formula; symmetry; case; functional; result; measured
Be2C; Fm-3m; -; PET-OMAD-S (machine-learned potential); "wavenumber of the lowest-lying optical phonon at the Brillouin zone centre (negative if imaginary) 653.6 1/cm; αV/3 (300 K) 7.111 ppm/°C; overall Grueneisen parameter (T = 300 K) 1.307; Cp at 300 K 38.79 J/(mol K); S_298.15 19.278 J/(mol K)"; linear thermal expansion coefficient = 10.4 10⁻⁶/K (mean from room temperature to between 540 and 980 C), heat capacity = 43.3 J/(mol K) (298 K), standard entropy = 16.3 J/(mol K) (298 K)
F6IK; R-3; temperature: 300; PET-OMAD, anharmonic (SCPH), at 300 K (on a structure that the potential relaxed and DFT didn't); "equilibrium volume at 300 K (SCPH, MLIP) 18.12 Å³/atom; vibrational entropy at 300 K by SCPH in a learned potential 280.8 J/(mol K)"; -
rock-salt AsSn; -; -; r2SCAN+rVV10, quasi-harmonic to first order, at constant pressure; heat capacity at constant pressure at 300 K (r2SCAN) 50.8 J/(mol K); -
AlN2Sc; R3m; -; PET-OMAD-S (machine-learned potential); "wavenumber of the lowest-lying optical phonon at the Brillouin zone centre (negative if imaginary) 165.8 1/cm; αV/3 (300 K) 3.759 ppm/°C; in-plane (⊥ c) coefficient of linear thermal expansion at 300 K 5.290 ppm/°C; linear thermal expansion coefficient parallel to the c axis at 300 K 0.696 ppm/°C; overall Grueneisen parameter (T = 300 K) 0.787; Cp at 300 K 69.44 J/(mol K)"; -
2H-AlP; -; -; PET-MAD, harmonic (on a structure that the potential relaxed and DFT didn't); "upper-to-lower edge frequency ratio of the lowest phonon band gap (machine-learning potential, 1 if no gap) 1; MLIP zero-point energy E_ZPE 56.9 meV atom⁻¹; vibrational entropy at 298 K from a machine-learning potential 40.8 J/(mol K); harmonic vibrational heat capacity at T = 298 K using a machine-learning force field (MLFF) 41.0 J/(mol K)"; "AlP (F-43m): standard entropy = 11.3 cal/(mol K) (298 K); AlP (zincblende, F-43m): heat capacity = 42.2 J/(mol K)"
B1 CaSe; -; at 2 GPa; GGA-PBEsol; "αV/3 (300 K) 12.49 ppm/°C; overall Grueneisen parameter (T = 300 K) 1.406; Cp at 300 K 48.04 J/(mol K); S_298.15 67.36 J/(mol K)"; "CaSe (B1, Fm-3m) at ambient pressure: heat capacity = 48.1 J/(mol K) (298.15 K); CaSe (Fm-3m) at ambient pressure: standard entropy = 69.1 J/(mol K) (298 K)"
Cs2F6HgMg; Fm-3m; -; PBEsol, quasi-harmonic to first order, at constant pressure, with the electrons' part, if any; molar heat capacity Cp at 300 K using the PBEsol functional 237 J/(mol K); -
FLi; Fm-3m; -; r2SCAN, quasi-harmonic to first order, at constant pressure, with the electrons' part, if any; heat capacity at constant pressure at 300 K (r2SCAN) 42.8 J/(mol K); heat capacity = 41.92 J/(mol K) (293 K)
Ca2ClN; R-3m; -; GGA-PBEsol; "wavenumber of the lowest-lying optical phonon at the Brillouin zone centre (negative if imaginary) 130.0 1/cm; αV/3 (300 K) 15.71 ppm/°C; in-plane (⊥ c) coefficient of linear thermal expansion at 300 K 14.15 ppm/°C; linear thermal expansion coefficient parallel to the c axis at 300 K 18.82 ppm/°C; overall Grueneisen parameter (T = 300 K) 1.515; Cp at 300 K 90.44 J/(mol K)"; -
CoSSb; P2_13; -; PET-OMAD-S (machine-learned potential); "wavenumber of the lowest-lying optical phonon at the Brillouin zone centre (negative if imaginary) 109.9 1/cm; αV/3 (300 K) 8.961 ppm/°C; overall Grueneisen parameter (T = 300 K) 1.467; Cp at 300 K 67.89 J/(mol K); S_298.15 77.70 J/(mol K)"; -
Cl3Cs2Rb; P-3m1; -; GGA-PBEsol; "αV/3 (300 K) 51.29 ppm/°C; overall Grueneisen parameter (T = 300 K) 2.333; Cp at 300 K 163.26 J/(mol K); S_298.15 301.32 J/(mol K)"; -
cubic Rb2Te; -; -; PET-OMAD-S (machine-learned potential); "wavenumber of the lowest-lying optical phonon at the Brillouin zone centre (negative if imaginary) 71.44 1/cm; αV/3 (300 K) 35.52 ppm/°C; overall Grueneisen parameter (T = 300 K) 1.570; Cp at 300 K 77.91 J/(mol K); S_298.15 166.65 J/(mol K)"; -
AlAu2Sc; Fm-3m; -; GGA-PBEsol; "wavenumber of the lowest-lying optical phonon at the Brillouin zone centre (negative if imaginary) 68.81 1/cm; αV/3 (300 K) 15.08 ppm/°C; overall Grueneisen parameter (T = 300 K) 2.566; Cp at 300 K 99.64 J/(mol K); S_298.15 173.92 J/(mol K)"; -
Zr3Nb6Ge2C7; R-3m; -; PBEsol, quasi-harmonic to first order, at constant pressure, with the electrons' part, if any; molar heat capacity Cp at 300 K using the PBEsol functional 360 J/(mol K); -
Li7Ba2Au; R3m; element: Ba; a learned potential, harmonic, on a structure that the potential relaxed and DFT didn't; "upper-to-lower edge frequency ratio of the lowest phonon band gap (machine-learning potential, 1 if no gap) 1; MLIP zero-point energy E_ZPE 33.5 meV atom⁻¹; vibrational entropy at 298 K from a machine-learning potential 367 J/(mol K); average vibrational frequency of Ba from a machine-learning potential 53 1/cm; rms displacement of Ba along one axis at 298 K from a machine-learned potential 0.207 angstrom"; -
ZnGa2GeN4; Pmn21; element: Ge; r2SCAN+rVV10, harmonic; "r2SCAN ratio of the top to the bottom of the first phonon gap (1 if gapless) 1.45; phonon zero-point energy computed with the r2SCAN functional 78.4 meV atom⁻¹; harmonic vibrational entropy at 298 K from r2SCAN 130.4 J/(mol K); r2SCAN Ge-projected mean phonon frequency ⟨ω⟩ 286 1/cm; mean force constant of Ge (r2SCAN) 460 N/m; RMS displacement of Ge along one axis at 0 K (r2SCAN) 0.0324 angstrom"; -
Cd3Te4Tl2; P-3m1; element: Tl; PBEsol, harmonic; "upper bound over lower bound of the lowest phononic bandgap from DFT-PBEsol (taken as 1 without a gap) 1.08; zero-point vibrational energy calculated with PBEsol 14.3 meV atom⁻¹; harmonic lattice entropy at 298 K from PBEsol phonons 488.7 J/(mol K); mean vibration frequency ⟨ω⟩ of thallium atoms with the PBEsol functional 41 1/cm; average force constant of the Tl atoms from DFT-PBEsol 24 N/m; DFT-PBEsol per-axis ⟨u²⟩^(1/2) of Tl at T = 0 K 0.0489 angstrom"; -
antiperovskite Ca3NTl; -; -; GGA-PBEsol; "wavenumber of the lowest-lying optical phonon at the Brillouin zone centre (negative if imaginary) 89.21 1/cm; αV/3 (300 K) 14.55 ppm/°C; overall Grueneisen parameter (T = 300 K) 1.367; Cp at 300 K 120.45 J/(mol K); S_298.15 175.25 J/(mol K)"; -
stannite-type Cu2GeHgS4; -; -; r2SCAN, harmonic, at constant volume; molar heat capacity at constant volume at 298 K (harmonic, r²SCAN) 182.4 J/(mol K); -
CdTe2Zn; P-4m2; -; LDA; "αV/3 (300 K) 6.270 ppm/°C; overall Grueneisen parameter (T = 300 K) 0.712; Cp at 300 K 97.00 J/(mol K); S_298.15 173.36 J/(mol K)"; -
Ag; Fm-3m; -; GGA-PBEsol; "αV/3 (300 K) 16.82 ppm/°C; overall Grueneisen parameter (T = 300 K) 2.448; Cp at 300 K 25.34 J/(mol K); S_298.15 41.30 J/(mol K)"; linear thermal expansion coefficient = 19 10⁻⁶/K (>99% pure), Grüneisen parameter = 2.4 (fcc, 298 K, from expansion, compressibility and heat capacity), heat capacity = 25.3 J/(mol K) (bulk), standard entropy = 42.55 J/(mol K) (native silver, 298 K)
BaMg2Sb2; P-3m1; -; GGA-PBEsol; "wavenumber of the lowest-lying optical phonon at the Brillouin zone centre (negative if imaginary) 69.91 1/cm; αV/3 (300 K) 13.33 ppm/°C; in-plane (⊥ c) coefficient of linear thermal expansion at 300 K 11.79 ppm/°C; linear thermal expansion coefficient parallel to the c axis at 300 K 16.42 ppm/°C; overall Grueneisen parameter (T = 300 K) 1.262; Cp at 300 K 121.15 J/(mol K)"; -
Si4VW; P4/mmm; -; PET-OMAD-S (machine-learned potential); "wavenumber of the lowest-lying optical phonon at the Brillouin zone centre (negative if imaginary) 172.7 1/cm; αV/3 (300 K) 7.695 ppm/°C; in-plane (⊥ c) coefficient of linear thermal expansion at 300 K 7.883 ppm/°C; linear thermal expansion coefficient parallel to the c axis at 300 K 7.319 ppm/°C; overall Grueneisen parameter (T = 300 K) 1.635; Cp at 300 K 129.30 J/(mol K)"; -
L21 Au2InTh; -; temperature: 300; self-consistent phonons (a learned potential corrected by PBEsol, on DFT's structure as the potential relaxed it when warm); "SCPH phonon entropy at 300 K using a machine-learned potential corrected to PBEsol 205.2 J/(mol K); dynamical stabilization temperature (SCPH, PBEsol-corrected potential) 0.0 K"; -